First-principles data

r2SCAN gives InPt deposited on a-HfSiO₄ (remark: a learned potential made the glass) an electrode work function (WF) after interface cleavage of 4.169 eV and an unrelaxed work of separation of 0.463 J/m².

r2SCAN predicts that crystalline Nb₃Mo deposited on a-HfO₂, with 4.5 interfacial O atoms per nm² (remark: a learned potential made the glass) has an electrode work function (WF) after interface cleavage of 4.869 eV and an unrelaxed work of separation of 3.166 J/m².

r2SCAN predicts that crystalline Mo deposited on a-ZrO₂, with 4.5 interfacial O atoms per nm² (remark: a learned potential made the glass) has an electrode work function (WF) after interface cleavage of 5.254 eV and an unrelaxed work of separation of 2.640 J/m².

r2SCAN gives crystalline W₃Sc deposited on a-HfSiO₄, with 4.5 interfacial O atoms per nm² (remark: a learned potential made the glass) an electrode work function (WF) after interface cleavage of 3.657 eV and an unrelaxed work of separation of 2.008 J/m².

r2SCAN predicts that Au deposited on a-ZrO₂ (remark: a learned potential made the glass) has an electrode work function (WF) after interface cleavage of 5.14 eV and an unrelaxed work of separation of 0.396 J/m².

r2SCAN gives largely disordered CuMg on amorphous HfO2 with 7 O/nm² between them (remark: a learned potential made the glass) an electrode work function (WF) after interface cleavage of 4.017 eV.